Simulation summary

strontium magnesium iron oxide Sr3MgFe2O9 in P-3m1 | r2SCAN | net magnetic moment 0.00 μB/formula unit
copper aluminum tungsten oxide CuAl7W12O48 in P1 | PBE0 (remark: the magnetic order is undecided) | magnetic moment per formula unit 2.00 μB
RbFeInCl6 in C2 | r2SCAN+U+rVV10 | magnetic moment 4.00 μB/formula unit
barium uranium titanium oxide Ba4UTi3O12 in I4/mmm | r2SCAN+U | total magnetic moment 0.00 μB/formula unit